Q: What does DFT-LDA give for Ni2CoMgC (P4/mmm)?
A: The unit cell volume (Z = 1) is 51.56 Å³.

Task: estimate the r2SCAN meta-GGA result for LiSiC2 (I4_1/a).
Answer: unit cell volume 1068 Å³, number of atoms in the cell 64 and volume per atom 16.69 Å³

Task: estimate the MACE-MPA-0 (machine-learned potential) result for K2MgCl2I2 (I4/mmm).
Answer: unit cell volume 466.1 Å³ and number of formula units Z 2

Q: What does r2SCAN meta-GGA give for Ni2YbGe2 (I4/mmm)?
A: The unit cell volume (Z = 2) is 159.1 Å³ and the volume per atom is 15.91 Å³.

Q: What does r2SCAN meta-GGA give for Sr5O3 (P-3)?
A: The unit cell volume (64 atoms) is 1686 Å³.

Task: estimate the PET-OMat-S (machine-learned potential) result for Pd5Cu2 (C2/m).
Answer: unit cell volume 201.8 Å³ and number of formula units Z 2

Q: What does DFT (PBEsol) give for AlGaN2 (P3m1)?
A: The unit cell volume is 131.0 Å³ and the number of atoms in the cell is 12.

Q: What does r2SCAN meta-GGA give for MnLi6Cl8 (Fm-3m)?
A: The unit cell volume (60 atoms) is 1083 Å³ and the volume per atom is 18.04 Å³.

Task: estimate the r²SCAN+U result for ReNi3Li3O8 (R-3m).
Answer: unit cell volume (hexagonal axes, 45 atoms) 446.4 Å³ and volume per atom 9.920 Å³

Task: estimate the r2SCAN meta-GGA result for Ba4Zn3Ge5 (P-6m2).
Answer: unit cell volume (Z = 1) 333.8 Å³

Q: What does r²SCANh give for β-bismuth trioxide?
A: The unit cell volume is 345.6 Å³, the number of atoms in the cell is 20 and the volume per atom is 17.28 Å³.

Task: estimate the DFT (PBE) result for PbGeO2 (Cmc2_1).
Answer: unit cell volume (Z = 4) 279.4 Å³

Task: estimate the DFT-LDA result for ZnCd2S2Te (P3m1).
Answer: unit cell volume 147.9 Å³, number of atoms in the cell 6 and volume per atom 24.65 Å³

Q: What does r2SCAN meta-GGA give for IrCd3O6 (R-3)?
A: The unit cell volume (hexagonal axes, 60 atoms) is 801.0 Å³.

Q: What does DFT (PBEsol) give for Pd3NiAu2 (P4/mmm)?
A: The unit cell volume (Z = 1) is 88.10 Å³.

Task: estimate the r²SCAN+rVV10 result for RuNb2Te6 (C2/m).
Answer: unit cell volume (Z = 2) 476.6 Å³

Q: What does PET-OMat-S (machine-learned potential) give for TiGeAs (I4mm)?
A: The unit cell volume is 98.77 Å³ and the number of atoms in the cell is 6.

Task: estimate the SOGGA11 result for ZnTiMg (P4/nmm).
Answer: unit cell volume 113.4 Å³, number of atoms in the cell 6 and volume per atom 18.90 Å³

Q: What does SG4 give for Mo4ZrHf (F-43m)?
A: The unit cell volume (24 atoms) is 425.4 Å³ and the volume per atom is 17.73 Å³.

Q: What does r2SCAN meta-GGA give for AlGa2PSe3 (Cm)?
A: The unit cell volume (14 atoms) is 329.7 Å³.

Task: estimate the SevenNet-l3i5 (machine-learned potential) result for Hf2PbBaO6 (I4mm).
Answer: unit cell volume 294.7 Å³, number of formula units Z 2 and volume per atom 14.73 Å³

Q: What does r²SCAN+rVV10 give for Sn2Zn3SiP6 (C2)?
A: The unit cell volume (24 atoms) is 505.2 Å³.

Task: estimate the DFT (PBEsol) result for Al6GaScN8 (C2/m).
Answer: unit cell volume 283.5 Å³, number of formula units Z 2 and volume per atom 8.859 Å³

Q: What does r2SCAN meta-GGA give for OsSb2O6 (P-1)?
A: The unit cell volume (36 atoms) is 454.7 Å³.